DFT-r2SCAN predicts that Sc2HfTiIr4 (Pm) has a B0 of 195 GPa.